1. VO₂(M1) (P2₁/c, monoclinic): r²SCAN+U minimum V–O interatomic distance 1.80 Å